- Ca3IrCu2 [Pnma]: r²SCAN energy above hull 52 meV/atom, cohesive energy 3.74 eV/atom, states at Fermi level 0.64 per eV per atom, unenhanced Sommerfeld coefficient 9.06 mJ/(mol K²), density 5.09 g/cm³, formation energy with spin-orbit coupling -0.199 eV/atom
- intermetallic YPd₉Al₂ [P4/mmm]: r²SCAN energy above hull 42 meV/atom, cohesive energy 4.70 eV/atom, states at Fermi level 0.63 per eV per atom, unenhanced Sommerfeld coefficient 17.8 mJ/(mol K²), density 9.88 g/cm³
- CsTl₂NpCl₈ (cesium thallium neptunium chloride) [P1̄]: r2SCAN+rVV10 energy above hull 123 meV/atom, cohesive energy 3.46 eV/atom, states at Fermi level 0.25 per eV per atom, unenhanced Sommerfeld coefficient 7.2 mJ/(mol K²), density 4.65 g/cm³, formation energy with spin-orbit coupling -1.691 eV/atom
- SrRh6P4 [P-6m2]: r²SCAN energy above hull 102 meV/atom, cohesive energy 5.22 eV/atom, states at Fermi level 0.49 per eV per atom, unenhanced Sommerfeld coefficient 12.6 mJ/(mol K²), density 8.68 g/cm³
- intermetallic Pt₂MnAl [P4/mmm]: r²SCAN energy above hull 4 meV/atom, cohesive energy 5.48 eV/atom, states at Fermi level 0.20 per eV per atom, unenhanced Sommerfeld coefficient 1.88 mJ/(mol K²), density 13.5 g/cm³, formation energy with spin-orbit coupling -0.905 eV/atom
- La₂Pd₃Ga₄Si (lanthanum palladium gallium silicide) [P4̄m2]: r²SCAN energy above hull 80 meV/atom, cohesive energy 4.41 eV/atom, states at Fermi level 0.56 per eV per atom, unenhanced Sommerfeld coefficient 13.3 mJ/(mol K²), density 7.69 g/cm³
- Ti2GaB6 [R-3m]: PBEsol+DMFT electronic heat capacity coefficient γ 4.626 mJ/(mol K²)
- Au₃Zn phase: r²SCAN volume change on forming from the elements -0.828 %, heat of formation -58.0 kJ/mol, energy above competing phases -15.6 kJ/mol, Young's modulus 88.9 GPa, bulk modulus 144 GPa, shear modulus 32 GPa
- Cu₅Sn₄ in which Ni and Pb respectively replace 6 of 15 Cu and 2 of 12 Sn atoms: r²SCAN volume change on forming from the elements -8.84 %, heat of formation -0.112 eV/atom, energy above competing phases 0.025 eV/atom
- intermetallic Ba₁₂SrAg₅ [Immm]: r²SCAN energy above hull 26 meV/atom, cohesive energy 2.39 eV/atom, states at Fermi level 0.92 per eV per atom, unenhanced Sommerfeld coefficient 39.1 mJ/(mol K²), density 4.30 g/cm³
- Ni5GeB [P4/mmm]: r²SCAN energy above hull 41 meV/atom, cohesive energy 4.98 eV/atom, states at Fermi level 0.72 per eV per atom, unenhanced Sommerfeld coefficient 11.97 mJ/(mol K²), density 8.69 g/cm³
- ZrGeO4 [I41/a]: PET-OMAD-S (machine-learned potential) lowest optical phonon at the zone centre (negative if imaginary) 158.4 cm⁻¹, mean linear thermal expansion coefficient at 300 K 4.936 10⁻⁶/K, mean Grüneisen parameter at 300 K 1.099, heat capacity at constant pressure at 300 K 109.50 J/(mol K), entropy at 298.15 K 97.20 J/(mol K)
- Nb6SbAl [Pm-3]: PBEsol+DMFT electronic heat capacity coefficient γ 36.392 mJ/(mol K²)
- Zr2NbIr2 [Immm]: PBEsol+DMFT electronic heat capacity coefficient γ 11.875 mJ/(mol K²)
- intermetallic NiAg₂Cu₄ [R3m]: PBEsol+DMFT electronic heat capacity coefficient γ 11.284 mJ/(mol K²)
- FrKSb₃ (francium potassium antimonide) [Fmmm]: r2SCAN+rVV10 energy above hull 36 meV/atom, states at Fermi level 0.03 per eV per atom, unenhanced Sommerfeld coefficient 0.35 mJ/(mol K²), density 4.77 g/cm³, formation energy with spin-orbit coupling -0.444 eV/atom
- Cu₃NiCr₈S₁₆ (copper nickel chromium sulfide) [R3m]: r²SCAN energy above hull 2 meV/atom, cohesive energy 4.16 eV/atom, states at Fermi level 0.36 per eV per atom, unenhanced Sommerfeld coefficient 24.1 mJ/(mol K²), density 4.12 g/cm³
- Ca₂Pd₃O₈ (calcium palladium oxide) [C2/m]: r²SCAN isochoric heat capacity (50 K) 26 J/(mol K), isochoric heat capacity (100 K) 83 J/(mol K), isochoric heat capacity (200 K) 185 J/(mol K), isochoric heat capacity (298 K) 242 J/(mol K), isochoric heat capacity (600 K) 299 J/(mol K), isochoric heat capacity (1000 K) 315 J/(mol K)
- BaNbS4 [C2/c]: r2SCAN+rVV10 energy above hull 129 meV/atom, cohesive energy 4.94 eV/atom, states at Fermi level 0.24 per eV per atom, unenhanced Sommerfeld coefficient 3.36 mJ/(mol K²), density 3.94 g/cm³
- intermetallic MnCo₃Ga₂ [Cmmm]: r²SCAN energy above hull 14 meV/atom, cohesive energy 4.05 eV/atom, states at Fermi level 0.44 per eV per atom, unenhanced Sommerfeld coefficient 6.24 mJ/(mol K²), density 8.73 g/cm³
- Ni7ZnSb2As2 [I4/mmm]: r²SCAN energy above hull 90 meV/atom, cohesive energy 3.90 eV/atom, states at Fermi level 0.61 per eV per atom, unenhanced Sommerfeld coefficient 17.2 mJ/(mol K²), density 7.95 g/cm³, formation energy with spin-orbit coupling -0.161 eV/atom
- intermetallic Zr₆InBi [Amm2]: r²SCAN energy above hull 39 meV/atom, cohesive energy 5.12 eV/atom, states at Fermi level 0.68 per eV per atom, unenhanced Sommerfeld coefficient 12.88 mJ/(mol K²), density 7.93 g/cm³, formation energy with spin-orbit coupling -0.257 eV/atom
- PuNpO₆Br₂ [C2/m]: r²SCAN energy above hull 89 meV/atom, cohesive energy 4.91 eV/atom, states at Fermi level 0.40 per eV per atom, unenhanced Sommerfeld coefficient 9.4 mJ/(mol K²), density 5.79 g/cm³, formation energy with spin-orbit coupling -2.230 eV/atom
- HfZr₂TiN₂ (hafnium zirconium titanium nitride) [Pm]: PBEsol+DMFT electronic heat capacity coefficient γ 7.932 mJ/(mol K²)